Simulation summary

## IrGa on 4H-SiC(000-1)
r²SCAN results
interfacial energy: 1.00 J m-2

## NbCo2Ga on GaN(0001)
r²SCAN results
interfacial energy: 2.51 J m-2

## Pd2B on 6H-SiC(000-1)
r²SCAN results
interfacial energy: 1.23 J m-2

## interface between Gd and BAs (001)
r²SCAN results
interfacial energy: -2.10 J m-2

## ZrSi2 on Si(001), with segregated Te
r²SCAN results
interfacial energy: 1.01 J m-2

## TaSi2 on Ga2AsSb(001)
r²SCAN results
interfacial energy: 1.54 J m-2

## CoSi2 on Si(110), with segregated Al
r²SCAN results
interfacial energy: 1.00 J m-2

## interface between WSi$_2$ and Si (100), with segregated Pd
r²SCAN results
interfacial energy: 1.46 J m-2